First-principles data

ordered CuIn0.5Al0.5SeS in C2
functional: DFT-r2SCAN
strongest Raman line: 207 cm-1
strongest Raman line percent of area: 34
strongest Raman line efficiency: 5700 ×10⁻⁹ per cm per sr
total Raman efficiency: 17000 ×10⁻⁹ per cm per sr
mean electronic permittivity: 7.67

magnesium nickel aluminum germanide Mg3NiAl3Ge2 in P-62m
functional: DFT-r2SCAN
interband ε2 (0.5 eV): 14
interband ε2 (0.75 eV): 22
interband ε2 (1 eV): 13
interband ε2 (1.25 eV): 13
interband ε2 (1.5 eV): 31
interband ε2 (2 eV): 37

yttrium palladium arsenide YPdAs in Pnma
functional: HSE06 + SOC
undoped Seebeck coefficient with scattering by density of states (300 K): 15 μV/K
undoped Seebeck coefficient with scattering by density of states (600 K): 59 μV/K
undoped Seebeck coefficient with scattering by density of states (900 K): 72 μV/K

alpha-Al2O3, germanium–zinc defect pair (Ge_Al–Zn_Al)
functional: DFT-HSE06
metastable transition level above valence band (0/-1): 6.54 eV
metastable transition level below conduction band (0/-1): 1.57 eV
metastable transition level above valence band (-1/-2): 5.72 eV
metastable transition level below conduction band (-1/-2): 2.39 eV
metastable transition level above valence band (-2/-3): 8.08 eV
metastable transition level below conduction band (-2/-3): 0.03 eV

intermetallic Co3NiGa2 in P4/mmm
functional: DFT-r2SCAN
density: 8.91 g/cm³
cohesive energy: 4.23 eV/atom
states at Fermi level: 0.73 per eV per atom

hexagonal WSe2(0001)/rhombohedral RbTmO2(0001) heterojunction
functional: r2SCAN+rVV10 with HSE06 band edges
remark: 4f levels left out
valence offset (film less substrate): -0.554 eV
conduction offset (film less substrate): -4.26 eV

YHfF7 in P21, interstitial Ag
functional: DFT-r2SCAN
change of the cell's net moment with one Ag atom added: 1 μB

intermetallic Ti2CoRhBi2 in Pm
functional: DFT-r2SCAN
electrons per atom (filled shells, Bi 6s): 1.6
band centre from the valence band top (filled shells, Bi 6s): -11.59 eV
electrons per atom (filled shells, Bi 6p): 3.7
band centre from the valence band top (filled shells, Bi 6p): -3.46 eV

Si15.7Al12.2Hf11.4O37N23.7 glass
functional: r2SCAN+rVV10
remark: a learned potential made the glass
density: 5.29 g/cm³

intermetallic HfFe4Ir in F-43m
functional: DFT-r2SCAN
states at the Fermi level per eV per atom of its element (Hf 5d): 0.64
states at the Fermi level per eV per atom of its element (Fe 3d): 0.56
states at the Fermi level per eV per atom of its element (Ir 5d): 0.70

monoclinic ZrO2, lanthanum–strontium defect pair (La_Zr–Sr_Zr)
functional: DFT-HSE06
remark: the host may rearrange around La_Zr–Sr_Zr(0); the host may rearrange around La_Zr–Sr_Zr(-1)
transition level above valence band (0/-1): 0.83 eV
transition level below conduction band (0/-1): 4.38 eV

MgZn2-type ScOs2, single point on the r2SCAN geometry
functional: RPA
energy of formation: -0.33 eV per atom

Rb7Au4H in C2/m
functional: DFT-r2SCAN
states at Fermi level with spin-orbit coupling: 0.53 per eV per atom

ZrPN3 in C2/c
functional: DFT-r2SCAN
hole mass (at 17° from c): 0.74 m_e
hole mass (along b): 1.7 m_e
hole mass (at 17° from the normal to the bc plane): 4.7 m_e

Se2O5 in P21/c, (001) surface, ending in O over O and Se
functional: r2SCAN+rVV10
outer atoms move out from slab middle (O): 0.02 Å

calcium ruthenium carbide CaRu2C2 in Fddd
functional: DFT-r2SCAN
states at the Fermi level: 0.16 per eV per atom

intermetallic Nb2Rh3In2 in R-3m
functional: DFT-r2SCAN
electrons per atom (filled shells, In 5p): 2.2
band centre from the Fermi level (filled shells, In 5p): -3.48 eV

yttrium manganese carbide Y12Mn5C15 in P-62m
functional: DFT-r2SCAN
mean Bader basin volume (Y): 14.9 Å³
mean Bader basin volume (Mn): 15.2 Å³
mean Bader basin volume (C): 15.3 Å³

intermetallic Ir6Pt4NiPd in P-1
functional: DFT-PBEsol
density of states within about 0.4 eV of the Fermi level: 1.278 states/eV per atom
shear modulus (Hill average): 149.9 GPa
Young's modulus (Hill average): 389.3 GPa
highest zone-centre vibration of the computed cell: 230.1 cm⁻¹
energy of mixing from Ir3Pt2Ni and Ir3Pt2Pd in the C2/m structure: 2.364 meV/atom
Poisson's ratio (Hill average): 0.298

Co2AlSi in Fm-3m
functional: vdW-DF2
volume: 11.6 Å³ per atom

Ba6PtAs2N in P21/c
functional: r2SCAN+rVV10
electrons per atom (filled shells, Ba 5p): 6.0
band centre from the Fermi level (filled shells, Ba 5p): -14.15 eV
electrons per atom (filled shells, Pt 5d): 9.5
band centre from the Fermi level (filled shells, Pt 5d): -3.14 eV
electrons per atom (filled shells, As 4s): 1.8
band centre from the Fermi level (filled shells, As 4s): -10.02 eV

BiIrTe in P21/c
functional: r2SCAN+rVV10
states at the Fermi level per eV per atom of its element (Bi 6s): 0.019
states at the Fermi level per eV per atom of its element (Bi 6p): 0.095
states at the Fermi level per eV per atom of its element (Ir 5d): 0.14
states at the Fermi level per eV per atom of its element (Te 5s): 0.020
states at the Fermi level per eV per atom of its element (Te 5p): 0.096

Pt6CuAl in P4/mmm
functional: DFT-r2SCAN
states at Fermi level with spin-orbit coupling: 0.98 per eV per atom
cohesive energy with spin-orbit coupling: 5.19 eV/atom

ScTiFeSi2 in C2/m
functional: DFT-r2SCAN
elastic constant (C44): 92.2 GPa
elastic constant (C55): 82.0 GPa
elastic constant (C66): 106 GPa
elastic constant (C15): 0.2 GPa
elastic constant (C25): 0.3 GPa
elastic constant (C35): 8.8 GPa